Calculated properties

- TiSc2N3 [P-3m1]: DFT (r2SCAN) energy width ΔE of the transparent range above the lowest plasmon resonance 0.00 eV, spectral bandwidth of optical hyperbolicity 0.25 eV, chroma C* 4, color coordinate L* 52, CIELAB red–green component -2, b* (yellowness/blueness) 3
- CuTe [F-43m]: r²SCAN+rVV10 energy width ΔE of the transparent range above the lowest plasmon resonance 0.11 eV, spectral bandwidth of optical hyperbolicity 0.00 eV, chroma C* 76, color coordinate L* 88, CIELAB red–green component -9, b* (yellowness/blueness) 76
- Cu2H [P-3m1]: DFT (r2SCAN) energy width ΔE of the transparent range above the lowest plasmon resonance 0.00 eV, spectral bandwidth of optical hyperbolicity 0.42 eV, chroma C* 12, color coordinate L* 81, CIELAB red–green component 1, b* (yellowness/blueness) 11
- AuK2 [Cmcm]: DFT (r2SCAN) energy width ΔE of the transparent range above the lowest plasmon resonance 0.80 eV, spectral bandwidth of optical hyperbolicity 0.00 eV, chroma C* 39, color coordinate L* 49, CIELAB red–green component 14, b* (yellowness/blueness) 37
- PdSr2Na2 [I4/mmm]: DFT (r2SCAN) energy width ΔE of the transparent range above the lowest plasmon resonance 0.00 eV, spectral bandwidth of optical hyperbolicity 0.00 eV, chroma C* 16, color coordinate L* 87, CIELAB red–green component -2, b* (yellowness/blueness) 16
- MgTaN2 [I41/amd]: DFT (r2SCAN) energy width ΔE of the transparent range above the lowest plasmon resonance 0.16 eV, spectral bandwidth of optical hyperbolicity 1.26 eV, chroma C* 42, color coordinate L* 74, CIELAB red–green component 16, b* (yellowness/blueness) 39
- YCBr [C2/m]: r²SCAN+rVV10 energy width ΔE of the transparent range above the lowest plasmon resonance 0.06 eV, spectral bandwidth of optical hyperbolicity 2.07 eV, chroma C* 16, color coordinate L* 62, CIELAB red–green component 4, b* (yellowness/blueness) 15
- HfRbSe2 [R-3m]: r²SCAN+rVV10 energy width ΔE of the transparent range above the lowest plasmon resonance 0.36 eV, spectral bandwidth of optical hyperbolicity 1.07 eV, chroma C* 12, color coordinate L* 54, CIELAB red–green component -10, b* (yellowness/blueness) -7